First-principles data

According to r2SCAN, Sc3CoAl3Si2 (space group P-62m) has an abs(CQ) for Co of 22.4 MHz, a frequency of the uppermost Co NQR line of 4.80 MHz, a Vzz(Al) of -2.10 ×10²¹ V/m², an Al quadrupolar asymmetry parameter ηQ of 0.38, an abs(CQ) for Al of 7.45 MHz and a frequency of the uppermost Al NQR line of 2.18 MHz.

At the r2SCAN level, orthorhombic MoCr2Si6 (space group C222) shows an abs(CQ) for Cr of 3.72 MHz and a frequency of the uppermost Cr NQR line of 2.12 MHz.